Computed values

Q: What does MACE-MPA-0 (machine-learned potential) give for a Pb dopant on a Mg site in Ca1 Mg1 P1 (I4/mmm) (1 in every 10 substituted)?
A: The substitution energy is 0.62 eV.

Task: estimate the r2SCAN result for a Cu dopant on a Pt site (next to 4 Mn and 8 Pt) in Mn1 Pt6 Y1 (P4/mmm) (1 in every 24 substituted).
Answer: substitution energy 0.20 eV

Task: estimate the r2SCAN result for a Pb dopant on a Pd site in B2 PdCu (Pm-3m) (1 in every 16 substituted).
Answer: substitution energy 0.16 eV

Task: estimate the r2SCAN result for a Ta dopant on a Nb site (site 2 of 5) in C1 Cr1 N5 Nb5 (Pm) (1 in every 10 substituted) (remark: not the ground state).
Answer: substitution energy 0.10 eV

Q: What does HSE06 give for a Co dopant on a Ni site in Ni1 Sc2 (Fd-3m) (1 in every 8 substituted) (remark: doubtful: it includes the strain energy of another functional's geometry)?
A: The substitution energy is 1.04 eV.

Task: estimate the BEEF-vdW result for Ag substituting for Cu in Hf6PdCu (C2/m) (1 in 4) (remark: doubtful: it includes the strain energy of another functional's geometry).
Answer: substitution energy 0.34 eV

Task: estimate the HSE06 result for a Ga dopant on a Ge site in Cu3 Ge2 La1 (P6_3/mmc) (1 in every 12 substituted).
Answer: substitution energy 0.07 eV

Task: estimate the r2SCAN result for a Sn dopant on an Al site in Al1 Cu1 Hg2 Te4 (Pmn2_1) (1 in every 4 substituted) (remark: doubtful).
Answer: substitution energy 1.50 eV

Task: estimate the r²SCAN-L result for a Zn dopant on a Pt site (next to 6 Pt and 6 Sc) in Pt2 Sc1 (Fddd) (1 in every 16 substituted) (remark: doubtful: it includes the strain energy of another functional's geometry).
Answer: substitution energy 0.91 eV

Task: estimate the r2SCAN result for Te substituting for Sn in ilmenite-type ZnSnO3 (R-3) (1 in 8).
Answer: substitution energy 3.50 eV

Task: estimate the SevenNet-0 (machine-learned potential) result for Ge substituting for Bi in Mg2Au3Bi (P4/mmm) (1 in 4).
Answer: substitution energy 0.38 eV

Task: estimate the rVV10 result for a Bi dopant on a Ge site in Ge1 S2 (P4_2/nmc) (1 in every 8 substituted).
Answer: substitution energy 1.45 eV